DFT results

intermetallic RhPt₃ (Pm-3m), +2.4% biaxial strain in the (001) plane, other dimensions held by PET-OMat-S (machine-learned potential) → energy relative to the unstrained cell 25.82 meV/atom, mean in-plane stress, positive in tension 10.67 GPa